Simulation summary

## W2CoB2 (P4/mbm)
DFT (r2SCAN) results
unit cell volume: 102.5 Å³
number of atoms in the cell: 10

## PbRuO4 (P-421m)
DFT (PBE) results
conventional cell volume: 161.7 Å³
number of atoms in the cell: 12

## La2TiAu4O2 (I4/mmm)
DFT (r2SCAN) results
unit cell volume: 375.1 Å³
number of atoms in the cell: 18

## Au3Zn3SnGe (Pm)
DFT (PBEsol) results
conventional cell volume: 141.3 Å³
number of atoms in the cell: 8

## C3H5Cl3MnN2 (C2/c)
r²SCAN+rVV10 results
volume of the conventional unit cell: 1459 Å³
number of formula units Z: 8

## VAgGa (P4/nmm)
r²SCAN+SOC results
volume of the unit cell: 90.84 Å³
number of atoms in the cell: 6

## Mn5Si3 (P63/mcm)
DFT (r2SCAN) results
unit cell volume (Z = 2): 174.9 Å³
volume per atom: 10.93 Å³

## Co (Fm-3m)
CHGNet 0.3.0 (machine-learned potential) results
unit cell volume (4 atoms): 43.04 Å³

## Pb4Ti3TeO13 (R3m)
r²SCANh results
unit cell volume (hexagonal axes, Z = 3): 826.6 Å³

## CsCd4As3 (P4/mmm)
r²SCAN+rVV10 results
unit cell volume: 218.2 Å³
number of atoms in the cell: 8

## Li4Au3Sb (I4/mmm)
hybrid DFT (HSE06) results
cell volume: 256.7 Å³
number of atoms in the cell: 16
volume per atom: 16.05 Å³

## tetragonal lead titanate (P4mm)
PET-MAD-S 1.6 (machine-learned potential) results
volume of the unit cell (5 atoms): 65.34 Å³

## Ca3UN4 (I4/mmm)
DFT (r2SCAN) results
unit cell volume (16 atoms): 235.5 Å³

## MgCuO2 (P-6m2)
DFT (PBE) results
conventional cell volume: 44.81 Å³
number of formula units Z: 1

## Ba3NiO5 (I4/mcm)
DFT (r2SCAN) results
cell volume V: 612.7 Å³
number of atoms in the cell: 36

## Bi4S3Te3 (Cm)
r²SCAN+D3(BJ) results
cell volume V (20 atoms): 604.3 Å³